Simulation summary

[DFT (r2SCAN)] monoclinic HfO2, Nb atom occupying a Hf lattice site paired with N in an interstitial position (Nb_Hf–N_i) (remark: Nb_Hf–N_i(-3) can rearrange into a lower defect; Nb_Hf–N_i can rearrange into a lower defect; N_i(-3) can rearrange into a lower defect; the host may rearrange around N_i(-3); N_i can rearrange into a lower defect): binding energy of the complex for (Nb_Hf-N_i)^3- formed from Nb_Hf^0 + N_i^3- (energy released on pairing) = 0.41 eV
[DFT (r2SCAN)] Ge4TeSe3 [Pmn21]: r2SCAN high-frequency relative permittivity = 29.97
[r2SCAN+U] double perovskite CaMnTi2O6 [No. 105]: magnetic moment = 0.00 μB per atom
[DFT (r2SCAN)] ordered ScSe0.25S0.75 [No. 65], (201)-oriented surface, terminated by Sc over Sc2SeS3: workfunction = 2.73 eV
[DFT (r2SCAN)] Y3PtAl3 [No. 12]: DOS(E_F) = 0.56 per eV per atom
[DFT (r2SCAN)] FrIn(SeO4)2 [No. 147]: ab-plane hole mass = 7.0 m_e, m*_h,∥c = 2.9 m_e
[DFT-PBEsol] TaVGe [No. 139]: E_f = -0.40 eV atom⁻¹
[hybrid DFT (HSE06)] Cs3CaTc2O8 [No. 164]: theoretical band gap in one spin channel = 4.95 eV
[r2SCAN+rVV10] Fr2VAs2 [No. 72]: m*_h,∥c = 0.092 m_e
[r2SCAN+rVV10 with HSE06 band edges] skippenite (Bi2TeSe2), F atom occupying a Te lattice site (F_Te): trap level E_t − E_v (+/-) = 0.82 eV, trap depth E_c − E_t (+/-) = 0.37 eV
[DFT (r2SCAN)] Ru2ZnSi [Cmcm]: modulus of rigidity = 81.2 GPa, modulus of elasticity in tension = 216 GPa, Poisson's ratio ν = 0.33, theoretical density = 9.17 g/cm³, bulk modulus B = 202 GPa, elastic anisotropy (universal index) = 1.5
[DFT (LDA)] AgAl3As2Se2 [No. 115]: frequency of the lowest Γ-point optical mode (negative values denote imaginary frequencies) = 37.15 cm-1
[SevenNet-0 (machine-learned potential)] Zr3FeRh2 [P4/mmm] (remark: doubtful: it relaxed to a cell whose proportions differ from the given one's by over 8%): stiffness matrix element C44 = 31.93 GPa, Poisson's ratio ν_H in the Hill approximation = 0.429, v_L (polycrystal) = 4.721 km s⁻¹, shear sound speed (polycrystalline) = 1.668 km s⁻¹, elastic-constant Debye temperature T_D = 218.6 K
[DFT-PBEsol] AgPdSn [No. 44]: theoretical energy band gap = 0.00 eV
[r2SCAN+rVV10 with the gap of HSE06, with independent particles] Sr3SnTe4 [Pm-3m]: film extinction coefficient at 248 nm = 1.51, optical constant n of the film at a wavelength of 248 nm = 2.42
[HSEsol, of the electrons alone, at long wavelengths] chalcopyrite ZnSiAs2 [No. 122]: n_max − n_min = 0.020, refraction index = 3.211; vs experiment: refractive index 3.19 (chalcopyrite, at 10600 nm)
[DFT (r2SCAN)] Ba3Ag4Sn4 [Immm]: volume-normalized absorption cross section of a small nanosphere in water (400–700 nm) = 22 μm²/μm³, volume-normalized absorption cross section of a small nanosphere in water (700–1350 nm) = 8.7 μm²/μm³
[r2SCAN+rVV10] AgPuSe2 [No. 113]: E_above_hull = 14 meV per atom, E_coh per atom = 4.31 eV atom⁻¹, theoretical density = 8.32 g/cm³, energy of formation including the spin-orbit interaction = -1.211 eV atom⁻¹
[DFT (r2SCAN)] Ni3Sn4 [C2/m]: theoretical energy band gap = 0.00 eV; vs experiment: band gap 0 eV (metallic, no gap)
[r2SCAN+rVV10] ordered Mg0.25Hg0.5Cd0.25Te [No. 121]: EFG tensor eigenvalue V_zz for Te = -15.8 ×10²¹ V/m², η_Q(Te) = 0.62
[r2SCAN+U] Fe0.75Zn0.25Cr2O4 [No. 227], chemically disordered alloy: E_f = -2.19 eV atom⁻¹
[DFT (r2SCAN)] RbIn4I5 [No. 87]: mean high-frequency relative permittivity = 5.576, n_avg (long-wavelength limit, mean over directions) = 2.361
[r2SCAN with HSE06 band edges] zincblende MgS, F atom occupying a S lattice site (F_S): free-to-bound emission linewidth at 300 K (hole capture in charge state 0) = 0.54 eV
[r2SCAN+D3(BJ)] CaSiF6 [Fm-3m], neutral Ca vacancy, 32-atom cell, from the pure elements (remark: doubtful: it includes the strain energy of another functional's geometry): E_f = 15.77 eV